Within r2SCAN, Sr2PdSn (space group Amm2) is found to have a principal EFG component V_zz at the Pd site of -11.0 ×10²¹ V/m², a (V_xx − V_yy)/V_zz at the Pd site of 0.09, a Pd NQCC (absolute value) of 175 MHz, a highest zero-field quadrupole resonance frequency of the Pd nuclei of 52.5 MHz, a principal EFG component V_zz at the Sn site of -8.26 ×10²¹ V/m² and a (V_xx − V_yy)/V_zz at the Sn site of 0.25. Within r2SCAN, the 119Sn Mössbauer spectrum of BaMg2InSn (space group P4/nmm) is found to have a Sn isomer shift relative to CaSnO3 or SnO2 of 1.81 mm/s, a quadrupole splitting ΔE_Q of Sn of -0.15 mm/s, a principal EFG component V_zz at the Sn site of 1.80 ×10²¹ V/m² and a (V_xx − V_yy)/V_zz at the Sn site of 0.00. Within r2SCAN, ZnAt2O6 (space group P21) is found to have an E_hull of 0.0 meV/atom, a crystal density of 7.58 g/cm^3 and a SOC-corrected formation energy of -0.531 eV per atom. Within PBEsol, La2CdPtO6 (space group R-3) is found to have an atomic volume of 14 Å³/atom. Within r2SCAN+U, InCrO3 (space group R3c) is found to have an atomic volume of 11 Å³/atom. Y6Mg5Ag (space group Cmmm) was studied in r2SCAN, where its interband part of Im ε(ω) at a photon energy of 0.5 eV equals 38, its interband part of Im ε(ω) at a photon energy of 0.75 eV equals 23, its interband part of Im ε(ω) at a photon energy of 1 eV equals 18, its interband part of Im ε(ω) at a photon energy of 1.25 eV equals 18, its interband part of Im ε(ω) at a photon energy of 1.5 eV equals 20 and its interband part of Im ε(ω) at a photon energy of 2 eV equals 16. NaGdSe2 (space group R-3m) was studied in r2SCAN+rVV10, where its shear modulus equals 28.4 GPa, its modulus of elasticity equals 69.9 GPa, its Poisson's ratio σ equals 0.23, its crystal density equals 5.48 g/cm^3, its incompressibility K equals 42.0 GPa and its universal elastic anisotropy (A_U) equals 0.42. Within mBEEF, In5P4Sb (space group R3m) (remark: doubtful: it includes the strain energy of another functional's geometry) is found to have an E_f of -0.2 eV per atom. the RhF3(01-12) (R-3c)/Al2O3(01-12) (R-3c) heterojunction was studied in r2SCAN+rVV10 with HSE06 band edges, where its band offset VBM(RhF3) − VBM(Al2O3) equals 0.82 eV and its band offset CBM(RhF3) − CBM(Al2O3) equals -4.18 eV. Within r2SCAN+rVV10 shifted to the HSE06 gap, Rb8Br5Cl3 (space group R-3m) is found to have a zero-frequency electronic refractive index of 1.58, an electronic dielectric constant of 2.50, a RI at 589 nm of 1.60, a long-wavelength birefringence of 0.001, a birefringence at a wavelength of 589 nm of 0.001 and an Abbe number V_d of 42. Within PET-OMAD-S (machine-learned potential), HfNi5 (space group Cmmm) (+3% biaxial strain in the (100) plane) is found to have a strain energy of 15.03 meV/atom and a mean biaxial stress (tension positive) of 6.445 GPa. Within PBEsol, CaSrMgMoO6 (space group F-43m) is found to have a lowest zone-center optical phonon frequency (negative if imaginary) of -186.5 cm⁻¹, a mean electronic dielectric constant ε_∞ of 4.997, a n_∞ (orientational average) of 2.235 and a birefringence (n_e − n_o) of 0.000.